Calculated properties

With r²SCAN+rVV10, we obtain for RuIrTe6 in P-1, triclinic a cell volume (Z = 1) of 200.6 Å³. With vdW-DF-C09, we obtain for Hf5AlSiC3 in R3m, rhombohedral a unit cell volume (hexagonal axes, Z = 3) of 456.1 Å³. With r2SCAN meta-GGA, we obtain for Ca48SnGe7O64 in Fm-3m, cubic a unit cell volume of 6677 Å³, a number of atoms in the cell of 480 and a volume per atom of 13.91 Å³. With r2SCAN meta-GGA, we obtain for Mg5Y in Cmmm a conventional cell volume of 292.0 Å³, a number of atoms in the cell of 12 and a volume per atom of 24.33 Å³. With GGA-PBE, we obtain for AgO2 in Fd-3m, cubic a unit-cell volume (48 atoms) of 756.5 Å³ and a volume per atom of 15.76 Å³. Calculations on Sr2Au2ZnSi5 in Amm2, orthorhombic with GGA-PBEsol yield a volume of the unit cell (20 atoms) of 385.0 Å³. With r²SCAN+D4, we obtain for GaBP2 in P-4m2 a conventional cell volume (4 atoms) of 61.93 Å³. With GFN1-xTB (tight binding), we obtain for SiSn in R-3m, rhombohedral a cell volume (hexagonal axes) of 327.4 Å³ and a number of formula units Z of 6. With r²SCAN+U, we obtain for Zn2Ni9O13 in C2/m a volume of the unit cell of 445.0 Å³, a number of atoms in the cell of 48 and a volume per atom of 9.270 Å³. With vdW-DF, we obtain for Au3NbSe3Te in R3m a volume of the conventional unit cell (hexagonal axes) of 773.2 Å³ and a number of atoms in the cell of 24. With GGA-PBEsol, we obtain for ScTiC2 in R-3m, rhombohedral a conventional cell volume (hexagonal axes) of 132.6 Å³ and a number of atoms in the cell of 12. With PET-OMAD-S+D3(BJ) (machine-learned potential), we obtain for SiS2-type BeCl2 a volume of the unit cell (12 atoms) of 249.0 Å³ and a volume per atom of 20.75 Å³. With r²SCAN+rVV10, we obtain for NaLi2ICl6 in P1, triclinic a unit cell volume of 253.6 Å³, a number of atoms in the cell of 10 and a volume per atom of 25.36 Å³. Calculations on Au in Fm-3m with EAM (force field) yield a volume of the conventional unit cell (4 atoms) of 67.42 Å³. With r2SCAN meta-GGA, we obtain for ordered Sr0.5Ca0.5O2 in C2, monoclinic a cell volume V of 166.2 Å³ and a number of atoms in the cell of 12. Calculations on CdZnO2 in R3m, rhombohedral with MACE-MPA-0 (machine-learned potential) yield a volume of the conventional unit cell (hexagonal axes) of 174.8 Å³ and a number of formula units Z of 3. With r²SCAN+rVV10, we obtain for CsC8P in C2/m a cell volume (40 atoms) of 693.2 Å³. With HISS, we obtain for VPd2Au in R-3m, rhombohedral a volume of the unit cell (hexagonal axes) of 179.4 Å³ and a number of formula units Z of 3. Calculations on Na2Li9MgV11SiO36 in P1, triclinic with r2SCAN meta-GGA yield a unit-cell volume (60 atoms) of 725.4 Å³. Calculations on γ-Si3N4 in Fd-3m, cubic with r²SCAN0 yield a cell volume V (Z = 8) of 453.6 Å³. With MACE-MPA-0 (machine-learned potential), we obtain for Pt2CuAl in P4/mmm, tetragonal a volume of the unit cell of 56.36 Å³ and a number of formula units Z of 1. Calculations on PtCuBe4 in F222, orthorhombic with r2SCAN meta-GGA yield a unit cell volume of 236.9 Å³ and a number of formula units Z of 4. Calculations on BaCaLi2P2 in P-3m1 with GGA-PBEsol yield a unit-cell volume of 128.2 Å³, a number of formula units Z of 1 and a volume per atom of 21.36 Å³. With HSE06 hybrid DFT, we obtain for RbSeO2F in P21/m, monoclinic a conventional cell volume (Z = 2) of 213.5 Å³. Calculations on MoCuAl2 in P4/mmm, tetragonal with HISS yield a unit cell volume of 55.63 Å³, a number of atoms in the cell of 4 and a volume per atom of 13.91 Å³. Calculations on La2Os2I in R-3m, rhombohedral with r²SCAN+rVV10 yield a volume of the unit cell (hexagonal axes, Z = 3) of 427.3 Å³. Calculations on Ca2Pd12Ge7 in P-6, hexagonal with r2SCAN meta-GGA yield a volume of the conventional unit cell (Z = 1) of 347.1 Å³. Calculations on TaVNi6 in Pmm2, orthorhombic with PET-OMat-S (machine-learned potential) yield a unit cell volume (Z = 1) of 93.91 Å³. With r2SCAN meta-GGA, we obtain for Na2CaHf3O8 in R3m a cell volume V (hexagonal axes) of 588.0 Å³, a number of atoms in the cell of 42 and a volume per atom of 14.00 Å³. Calculations on Sr3CaS4 in Cmmm, orthorhombic with r²SCAN+rVV10 yield a unit cell volume of 418.2 Å³ and a number of formula units Z of 2. With r2SCAN meta-GGA, we obtain for CsAuS2 in P4/mbm a unit cell volume of 236.6 Å³ and a number of atoms in the cell of 8. With PET-OMat-S (machine-learned potential), we obtain for Ta3Ru in P4/mmm, tetragonal a cell volume V of 68.32 Å³ and a number of atoms in the cell of 4.